DFT results

Calculations on tetragonal Li2PtP2 (P4/mbm, no. 127) with r2SCAN yield an average imaginary part of the interband relative permittivity (800–2500 nm) of 4.0.
Calculations on hexagonal ordered Ta0.5Nb0.5C (P-6m2, no. 187) (pressure: 5 GPa) with PBEsol yield a wavenumber of the lowest-lying optical phonon at the Brillouin zone centre (negative if imaginary) of 165.5 1/cm.
With vdW-DF2, we obtain for Ba3MgTa2O9 (P-3m1) a heat of formation of -3.4 eV per atom.
With r2SCAN, we obtain for cubic CuCo4GaSe8 (F-43m, no. 216) (at T = 600 K) a 50% quantile of the κL-weighted phonon frequency distribution of 52 1/cm and a 90% quantile of the κL-weighted phonon frequency distribution of 120 1/cm.
With r2SCAN+rVV10 with HSE06 band edges, we obtain for the tetragonal AgLaOS(001)/orthorhombic Sb2S3(100) heterojunction a valence band offset of AgLaOS with respect to Sb2S3 of 1.17 eV and a conduction band offset of AgLaOS with respect to Sb2S3 of 1.77 eV.
With HSE06+SOC, we obtain for cubic Th3Sb4 (I-43d, no. 220) a S_undoped(300 K) of 28 uV/K, a S_undoped(600 K) of 19 uV/K and a S_undoped(900 K) of 14 uV/K.
Calculations on an yttrium vacancy defect (VY) in rhombohedral Y6TeO12 (R-3, no. 148) with r2SCAN with HSE06 band edges (remark: further charges may be stable) yield a ZPL energy for electron capture by the -2 charge state of 2.55 eV, a reorganisation energy λ for electron capture by a centre of charge -2 of 1.39 eV, a mean phonon energy ħω for electron capture at q = -2 of 48 meV, a lower-bound estimate of the Huang–Rhys parameter S for electron trapping in charge state -2 of 28.8, a classical barrier for nonradiative electron capture in the -2 charge state of 0.24 eV and a PL band maximum ħω_max for radiative capture of a CBM electron in charge state -2 of 1.16 eV.
With SG4, we obtain for rhombohedral Cu3AuS2 (R32, no. 155) (remark: without LO-TO splitting) an ω_max(Γ) of 397 1/cm.
With r2SCAN+rVV10, we obtain for amorphous hafnium aluminum oxynitride (Hf0.76Al0.24O0.752N0.752) (remark: a learned potential made the glass) a dens. of 8.84 g cm⁻³.
With r2SCAN, we obtain for rhombohedral Nd3Pt2 (R-3, no. 148) a modulus of rigidity of 13.0 GPa, an E-modulus of 36.7 GPa, a Poisson's ratio ν of 0.42, a mass per unit volume of 10.3 g cm⁻³, an inverse volume compressibility of 72.5 GPa and a universal anisotropy factor AU of 1.2.
With r2SCAN, we obtain for CsFeO2 (Fd-3m) a Néel temperature of 1150 K, a T_MFA of 1780 K, a Weiss constant θ of -1700 K, a magnon energy bandwidth of 206 meV and a spin-wave velocity along the fastest direction of 67 km/s.
Calculations on the (10-10) surface of La3AgSnS7 (P63) (ending in half a plane of Ag over 2 S, from the bulk band edges) with r2SCAN yield an E_vac − E_VBM of 5.2 eV.